First-principles data

Within rVV10, triclinic C6H6In2F2O4 (P-1) is found to have a volume of 10.9 Å³/atom.
tetragonal Ca2Sn2AsP (P4mm) was studied in LAK, where its calculated band gap equals 0.00 eV.
tetragonal NbNi8 (I4/mmm) was studied in HSE06, where its calculated band gap equals 0.00 eV.
tetragonal Hf4Fe3Ir (P4/mmm) was studied in LDA, where its density of states within about 0.2 eV of the Fermi level equals 0.700 states/eV per atom and its largest spin moment on one atom equals 0.402 μB.
Within r²SCAN, monoclinic CuAs2O6 (C2/m) (at 300 K) is found to have a cubic forces at classical thermal displacements percent of harmonic of 11, a four phonon percent of heat carrying phonons scattering of 11 and a tunnelling percent of conductivity of 2.
Within r²SCAN, Sm(OH)2Cl (Pnma) is found to have an electron Frohlich coupling of 3.82, an electron polaron binding of 169 meV, an electron polaron mass of 2.4 m_e, a hole Frohlich coupling of 5.19, a hole polaron binding of 236 meV and a mean longitudinal polar phonon of 42 meV.
Within r²SCAN, tetragonal Sc5Pd4Ga (P4/mmm) is found to have an interband ε2 (3 eV) of 6.1 and an interband ε2 (5 eV) of 13.
hexagonal TaCrSi (P-62m) was studied in r²SCAN, where its colour CIELAB (L*) equals 80, its colour CIELAB (a*) equals 1, its colour CIELAB (b*) equals -3 and its colour CIELAB (C*) equals 3.
orthorhombic W2Ir3B5 (Imm2) was studied in r²SCAN, where its unscreened plasma energy of free electrons equals 4.16 eV, its least unscreened plasma energy over polarisations equals 3.43 eV, its sunlight absorbed by an opaque piece equals 44 %, its daylight through a 10 nm film equals 20 %, its width of hyperbolic range equals 0.00 eV and its mean interband ε2 from 800 to 2500 nm equals 33.
BaTe2 (101) (I4/mcm)/InP (110) (F-43m) was studied in r²SCAN+rVV10, where its work of separation equals 0.724 J/m², its shortest distance across equals 2.56 Å and its interface dipole equals -0.667 eV.
tetragonal CdZnTe2 (P-4m2) (+3% uniaxial strain along [110], other dimensions held) was studied in HSEsol, where its onset of strong absorption (10 per μm) equals 2.700 eV, its reflectance at 589 nm equals 26.14 %, its refractive index at 589 nm equals 3.080, its extinction coefficient at 589 nm equals 0.179, its refractive index at 193 nm equals 1.891 and its extinction coefficient at 193 nm equals 2.324.
CuMg22InMo8N32 (Cm) was studied in r²SCANh, where its magnetic moment equals 0.00 μB/atom.